formula, space group, theory, result
Zr2Co2Ag, No. 71, DFT-PBEsol, volume of the conventional unit cell 159.5 Å³; number of atoms in the cell 10
ThSc, Fd-3m, r2SCAN+rVV10, cell volume 896.0 Å³; number of formula units Z 16